DFT results

Compound, Space group, System, Functional, Remark, Result, observed
SrRuZnH6, R3m, -, DFT-PBEsol, -, lowest optical phonon frequency at Γ (imaginary shown as negative) 91.84 cm⁻¹; mean electronic dielectric constant ε_∞ 5.406; direction-averaged n(0) 2.325; extraordinary minus ordinary refractive index -0.394, -
FeSbSe, "P2_1/c, monoclinic", absolute temperature 600 K, DFT (r2SCAN), -, ω at 50% κ_ph accumulation (100 nm grains) 83 cm⁻¹; ω at 90% κ_ph accumulation (100 nm grains) 169 cm⁻¹, -
(110)-oriented Pb3SSeTe surface, "P2_1/m, monoclinic", thickness t = 7.7 Å, DFT (r2SCAN), -, calculated smallest valence-to-conduction band gap at the same k-point 1.527 eV, -
alpha-NdB3O6, -, "boron vacancy (V(B)), Wyckoff position 4e (0, 0.78, 0.25), at the chemical potential limit most favorable to the defect", r2SCAN with HSE06 band edges, -, formation energy in the +3 charge state with the Fermi level at the valence band maximum 3.03 eV; formation energy in the +2 charge state with the Fermi level at the valence band maximum 3.09 eV; formation energy in the +1 charge state with the Fermi level at the valence band maximum 3.59 eV; formation energy in the 0 charge state with the Fermi level at the valence band maximum 5.44 eV; formation energy in the -1 charge state with the Fermi level at the valence band maximum 7.10 eV; formation energy in the -2 charge state with the Fermi level at the valence band maximum 8.64 eV, -
W2Ru, Cmmm, -, hybrid DFT (HSE06), -, lowest optical phonon frequency at Γ (imaginary shown as negative) -70.99 cm⁻¹, -
Mn2Co2Ir2AlSi, "P-4m2, tetragonal", -, r2SCAN + SOC, -, Si orbital moment for magnetization along [110] 0.002 Bohr magnetons, -
CaTlSbBr2F4, "C2, monoclinic", -, PET-MAD-S 1.6 (machine-learned potential), -, lowest optical phonon frequency at Γ (imaginary shown as negative) -70.96 cm⁻¹, -
Ba4Sb2O, "I4mm, tetragonal", -, r2SCAN+rVV10 and r2SCAN, -, effective e_33 along the optimum direction 0.74 C/m2; highest longitudinal piezoelectric charge constant d 17.0 pC/N; maximum shear piezoelectric coefficient d 15.6 pC/N; hydrostatic d coefficient magnitude 7.2 pC/N; max. longitudinal piezo voltage constant g 97.1 mV m/N; (k_t²)_max 5.7 %, -
C15 ZrW2(110) deposited on monoclinic Cu2GeS3(010), -, -, r2SCAN+rVV10 with HSE06 band edges, this method failed a lab check: a barrier's change between two metals on one substrate, φ_Bn 0.24 eV; φ_Bp 0.99 eV, -
(0001)-oriented hcp Hf surface, -, thickness t = 7.5 Å, DFT (LDA), -, work function 4.59 eV, "Hf (P63/mmc): work function = 3.53 eV (Richardson plot, bulk metal, thermionic emission)"
LiBiF4, "I4_1/a, tetragonal", -, DFT (r2SCAN), -, electron Fröhlich parameter α_e 6.67; hole Fröhlich parameter α_h 10.8; average LO phonon energy 51 meV, -
Cu2InAlSe3S, "P1, triclinic", conduction electrons, r2SCAN + SOC, "The undoped crystal's own electrons and holes change the coefficient by 10 μV/K or more up to 10¹⁸ per cm³ at 900 K, and the second set's often at heavier doping and lower temperature too. Those values hang on the gap, and on giving electrons and holes the same relaxation time. r2SCAN usually makes a gap too narrow. HSE06 gives these bands a gap of 1.55 eV", Seebeck coefficient α for a doping density of 1e+18/cm³ at 900 K -364 μV/K; Seebeck coefficient α for a doping density of 1e+19/cm³ at 900 K -207 μV/K; Seebeck coefficient α for a doping density of 1e+20/cm³ at 900 K -83 μV/K, -
Ni2Pt, Cmcm, -, DFT (r2SCAN), -, average Bader charge of Ni 0.28 e; average Bader charge of Pt -0.55 e, -
Ba4Nb2WO12, "R3m, rhombohedral", conduction electrons, HSE06 + SOC, -, "max. power factor/τ (Seebeck magnitude ≥ 100 μV/K, T = 300 K) 4.5 ×10¹⁰ W/(m K² s)", -
Ca5Ag2Sn5, "C2/m, monoclinic", -, DFT (r2SCAN), -, ρλ product along the least favorable axis 26.7 ×10⁻¹⁶ Ω m², -
Lu3TlC, "Pm-3m, cubic", holes, r2SCAN + SOC, "The undoped crystal's own electrons and holes change the coefficient by 10 μV/K or more up to 10²⁰ per cm³ at 300 K, up to 10²⁰ at 600 K and up to 10²¹ at 900 K, and the second set's often at heavier doping and lower temperature too. Those values, of which some even have their sign reversed, hang on the overlap, and on giving electrons and holes the same relaxation time. r2SCAN can close a real gap. HSE06 gives these bands no gap", Seebeck coefficient α for a doping density of 1e+18/cm³ at 900 K -36 μV/K; Seebeck coefficient α for a doping density of 1e+19/cm³ at 900 K -34 μV/K; Seebeck coefficient α for a doping density of 1e+20/cm³ at 900 K -8 μV/K; Seebeck coefficient α for a doping density of 1e+21/cm³ at 900 K 112 μV/K, -
PdAu8Al6, "R-3, rhombohedral", -, DFT (r2SCAN), -, interband contribution to ε_2 at 3 eV 9.8; interband contribution to ε_2 at 5 eV 4.3, -
Mg2TaN3, "C2/m, monoclinic", "aluminum on the magnesium site (Al(Mg)), defect at 2d (0, 0.5, 0.5), synthesis conditions under which it forms most readily", r2SCAN with HSE06 band edges, -, E_form (E_F at midgap) 0.03 eV, -
RbHgRuBr6, P312, -, r2SCAN+rVV10, -, electric field gradient V_zz at Br -29.8 ×10²¹ V/m²; bromine electric field gradient (EFG) asymmetry parameter 0.88; magnitude of the Br quadrupole coupling constant 223 MHz; maximum bromine nuclear quadrupole resonance (NQR) frequency 125 MHz, -
Sr5Ag2O8, "I4/mmm, tetragonal", -, DFT (r2SCAN), -, ε_s 13.5, -
CaAu2O4, "I4_1/a, tetragonal", carbon on the oxygen site (C(O)), r2SCAN with HSE06 band edges, -, transition level ε(-/0) measured from the VBM 2.62 eV; transition level ε(-/0) measured down from the CBM 0.73 eV; transition level ε(2-/-) measured from the VBM 3.12 eV; transition level ε(2-/-) measured down from the CBM 0.23 eV, -
"iron-cobalt-boron-phosphorus glass (41 at.% Fe, 28 at.% Co, 19 at.% B and 12 at.% P)", -, -, DFT (r2SCAN), a learned potential made the glass, dens. 7.31 g cm⁻³, -
RbCaSbCl6, "P312, trigonal", -, DFT (r2SCAN), without LO-TO splitting, highest-frequency Γ mode without LO–TO splitting 255 cm⁻¹, -
SnTeSe4, "C2/m, monoclinic", -, r2SCAN + SOC, "The undoped crystal's own electrons and holes change the coefficient by 10 μV/K or more up to 10¹⁸ per cm³ at 300 K, up to 10¹⁹ at 600 K and up to 10²⁰ at 900 K, and the second set's often at heavier doping and lower temperature too. Those values, of which some even have their sign reversed, hang on the gap, and on giving electrons and holes the same relaxation time. r2SCAN usually makes a gap too narrow. HSE06 gives these bands a gap of 0.47 eV", "thermoelectric power of the undoped crystal along its lowest-resistivity direction at 300 K 144 μV/K; thermoelectric power of the undoped crystal along its lowest-resistivity direction at 600 K 73 μV/K; thermoelectric power of the undoped crystal along its lowest-resistivity direction at 900 K 31 μV/K; Seebeck coeff. (intrinsic, 2nd most conductive direction, 300 K) -268 μV/K; Seebeck coeff. (intrinsic, 2nd most conductive direction, 600 K) -194 μV/K; Seebeck coeff. (intrinsic, 2nd most conductive direction, 900 K) -155 μV/K", -
Nd2Ni2In, "P4/mbm, tetragonal", -, r2SCAN+rVV10, -, hyperbolic bandwidth 0.00 eV; chroma C* 2; L* colour parameter 80.3; a* (redness/greenness) -2; CIE 1976 colour parameter b* 2; minimum plasma frequency over polarization directions 3.32 eV, -
eta-Ti3N2, "R-3m, rhombohedral", -, DFT (r2SCAN), -, ρλ product along the least favorable axis 24.1 ×10⁻¹⁶ Ω m², -
Sr2MnZrO6, "Fm-3m, cubic", -, r2SCANh, -, largest site-resolved magnetic moment 2.52 Bohr magnetons; magnetization 0.00 T; energy of the lowest non-ferromagnetic order relative to the ferromagnetic state -15 meV per magnetic atom, -
cubic TaC(100) on β′-NbRu(101), -, -, r2SCAN+rVV10, -, W_sep 3.58 J m-2; shortest interatomic distance across the interface 2.20 Å; contact potential difference Φ(film) − Φ(substrate) -0.828 eV, -
WC-type MoP(0001) on cubic CeO2(111), -, -, r2SCAN+rVV10, this method failed a lab check: work of separation, W_sep 2.67 J m-2, -
Sr2CaP2, "Ibam, orthorhombic", -, r2SCAN+rVV10, -, electron effective mass 0.56 m_e, -
Ba4B2ON4, "Cmce, orthorhombic", "nitrogen antisite on the boron site (N(B)), at the defect's most favorable μ limit", r2SCAN with HSE06 band edges, further charges may be stable, formation energy in the +2 charge state with the Fermi level at the valence band maximum -2.02 eV; formation energy in the +1 charge state with the Fermi level at the valence band maximum -0.32 eV; formation energy in the 0 charge state with the Fermi level at the valence band maximum 1.44 eV; formation energy in the -1 charge state with the Fermi level at the valence band maximum 4.63 eV; formation energy in the -2 charge state with the Fermi level at the valence band maximum 7.95 eV, -
C5H15B10IO2, "P-1, triclinic", -, r2SCAN+rVV10, -, hole effective mass at 18° from the b axis 45 m_e, -